DFT results

compound & symmetry & theory & ΔH_f [eV atom⁻¹] & measured \\
\hline
HoPt3 & Pm-3m & HSE06, corrected for spin-orbit coupling & -1.12 & - \\
platinum iridium sulfide (Pt3IrS8) & R-3m & r²SCAN+rVV10 & -0.40 & - \\
Mg6IrPt2 intermetallic & P-3m1 & r2SCAN meta-GGA & -0.53 & - \\
rhombohedral bismuth(III) telluride & R-3m & optB86b-vdW & -0.22 & formation enthalpy = -18.75 kcal/mol (298 K, thermochemical measurement) \\